With DFT-r2SCAN, we obtain for SrMg2Ge (Cmcm) a ρ_calc of 3.41 g/cm³, a decomposition energy ΔEd (compound minus competing phases) of 81 meV/atom, a cohesive energy Ec of 2.67 eV/atom and a Fermi-level density of states of 0.16 per eV per atom.